Compound & Space group & System & Functional & Remark & Result \\
\hline
theta-Al2Cu & I4/mcm & - & DFT-PBEsol & - & density of states within about 0.4 eV of the Fermi energy 0.347 states/eV per atom \\
KSrNb$_{2}$O$_{6}$ & #65 & point defect N$_{\mathrm{O}}$ (site 1 of 2), 1 out of 18 & HSE03 & - & density of states within about 0.4 eV of the Fermi energy 0.148 states/eV per atom \\
ordered Pd$_{2}$Si$_{0.75}$Ge$_{0.25}$ & #107 & - & r2SCAN+SOC & - & density of states within about 0.4 eV of the Fermi energy 0.174 states/eV per atom; excess enthalpy over a mechanical mixture of P4/nmm Pd$_{2}$Si and P4/nmm Pd$_{2}$Ge 2.537 meV atom⁻¹ \\
ordered ZrSb$_{0.5}$P$_{0.5}$ & #194 & point defect Sc$_{\mathrm{Zr}}$, 1 out of 16 & AM05 & - & density of states within about 0.4 eV of the Fermi energy 0.383 states/eV per atom \\
RuCu$_{3}$Al$_{8}$ & #21 & ε$_{biax}$ = +2.4% in the (010) plane & DFT-PBEsol & - & density of states within about 0.4 eV of the Fermi energy 0.413 states/eV per atom; mean in-plane normal stress in the tension-positive convention 3.264 GPa \\
W4NiGaS8 & F-43m & - & DFT-r2SCAN & - & density of states within about 0.4 eV of the Fermi energy 0.425 states/eV per atom; isotropic shear modulus μ (Hill approximation) 44.06 GPa; VRH-averaged elastic modulus E 119.7 GPa; elastic stiffness constant C$_{11}$ 187.6 GPa; elastic stiffness constant C$_{12}$ 116.7 GPa; elastic stiffness constant C$_{44}$ 50.97 GPa \\
NbCo$_{2}$ & #71 & - & DFT (LDA) & - & density of states within about 0.4 eV of the Fermi energy 1.359 states/eV per atom; electron spin polarization in an energy window around E$_{F}$ -35.57 %; largest local spin magnetic moment μ$_{spin}$ 0.822 μB \\
LaTa$_{6}$Sn$_{6}$ & #191 & neutral point defect Vac$_{\mathrm{Sn}}$ (site 1 of 3), 26-atom host supercell & DFT-PBEsol & - & density of states within about 0.4 eV of the Fermi energy 0.578 states/eV per atom \\
NiP$_{2}$ & #58 & point defect Ag$_{\mathrm{Ni}}$, Ag doping level: 25% & DFT-HSE06 & - & density of states within about 0.4 eV of the Fermi energy 0.268 states/eV per atom \\
Ag$_{7}$Sn & #225 & point defect Pb$_{\mathrm{Sn}}$, 1 out of 4 & optB86b-vdW & doubtful & density of states within about 0.4 eV of the Fermi energy 0.303 states/eV per atom \\
La6IrCoPt2 & R3 & neutral Pt interstitial, 30-atom cell & DFT-PBEsol & - & density of states within about 0.4 eV of the Fermi energy 0.757 states/eV per atom \\
ScTe & P63/mmc & S substituting for Te (site 2 of 2), 6.25% S & DFT-r2SCAN & doubtful: the average over energy may be far from the value at the Fermi level itself, and can even change the other way & density of states within about 0.4 eV of the Fermi energy 0.665 states/eV per atom \\